Computed values

triclinic ZnBa2B6O12 (P-1, #2), CB electrons | HSE06 with spin–orbit coupling | Seebeck coefficient α for a doping density of 1e+18/cm³ at 600 K: -522 uV/K | Seebeck coefficient α for a doping density of 1e+19/cm³ at 600 K: -325 uV/K | Seebeck coefficient α for a doping density of 1e+20/cm³ at 600 K: -144 uV/K | Seebeck coefficient α for a doping density of 1e+21/cm³ at 600 K: -28 uV/K
tetragonal Zn3Zr4Ta (P4/mmm, #123) | HSE06 (remark: doubtful: it includes the strain energy of another functional's geometry) | enthalpy of formation: -0.16 eV/atom
EuAtCl (Pnma) | r2SCAN+rVV10 | calculated E_gap: 1.19 eV
GaAlSb2 (Pmm2) | vdW-DF-cx (remark: doubtful: it includes the strain energy of another functional's geometry) | enthalpy of formation: -0.11 eV/atom
monoclinic C18H19N (C2, #5) | HSE06 | calculated E_gap: 4.13 eV
Sr2Lu2Cu2Se3S3 (Cm), +3% uniaxial strain along [010], other dimensions held | r2SCAN (remark: without LO-TO splitting) | highest-frequency Γ mode without LO–TO splitting: 283 1/cm
tetragonal Au6Cu (P4/mmm, #123) | r2SCAN | Cu 3d PDOS at E_F (states/eV/Cu atom): 0.079 | Au 5d PDOS at E_F (states/eV/Au atom): 0.061
monoclinic La2TeO5 (P21/c, #14) | r2SCAN | m_e*: 2.40 m₀
rhombohedral AlSc3O6 (R-3, #148) | HSE06 | calculated E_gap: 6.31 eV
rock-salt KF(100) grown on cubic SrTiO3(100) | r2SCAN+rVV10 | work of separation per unit area: 1.80 J/m² | smallest cross-interface atomic separation: 2.07 Å | interfacial dipole: -2.26 eV
orthorhombic CH4N3Rb (Pnma, #62), holes | HSE06 with spin–orbit coupling | Seebeck coefficient α for a doping density of 1e+18/cm³ at 600 K: 707 uV/K | Seebeck coefficient α for a doping density of 1e+19/cm³ at 600 K: 509 uV/K | Seebeck coefficient α for a doping density of 1e+20/cm³ at 600 K: 312 uV/K | Seebeck coefficient α for a doping density of 1e+21/cm³ at 600 K: 132 uV/K
BaCa4Cu2N4 (P4/ncc), at 300 K | r2SCAN | lattice thermal conductivity (k_L): 3.9 W/(m K) | lattice thermal conductivity without isotope scattering: 4.0 W/(m K) | phonon thermal conductivity for a grain size of 100 nm: 2.7 W/(m K) | thermal diffusivity α (lattice only): 2.1 mm²/s | isochoric heat capacity Cv: 1.85 MJ/(m³ K) | heat-capacity-weighted anharmonic linewidth-to-frequency ratio in percent: 1.5